With self-consistent phonons (a learned potential corrected by PBEsol, on DFT's structure as the potential relaxed it when warm), we obtain for LiLuO2 (space group Pnma) (temperature: 300) a vibrational entropy at 300 K (SCPH, PBEsol-corrected ML potential) of 79.6 J/(mol K) and an onset temperature of dynamic stability by SCPH using a PBEsol-corrected machine-learning potential of 0.0 K.
Calculations on K2NiF6 (potassium hexafluoronickelate) (space group #225) (temperature: 300) with self-consistent phonons (a learned potential corrected by PBEsol, on DFT's structure as the potential relaxed it when warm) yield a vibrational entropy at 300 K (SCPH, PBEsol-corrected ML potential) of 251.1 J/(mol K) and an onset temperature of dynamic stability by SCPH using a PBEsol-corrected machine-learning potential of 0.0 K.